According to PBE, Sr2TiIrO6 in P4/mbm has a unit cell volume (20 atoms) of 246.9 Å³ and a volume per atom of 12.35 Å³.
At the r2SCAN level, Li2Mn2OS2 in Cmce shows a volume of the unit cell of 420.3 Å³ and a number of atoms in the cell of 28.
At the r2SCAN level, YMnSi2 in Cmcm shows a unit cell volume (16 atoms) of 268.8 Å³ and a volume per atom of 16.80 Å³.
According to GAM, Ti4CoSi in I422 has a unit cell volume of 177.3 Å³ and a number of formula units Z of 2.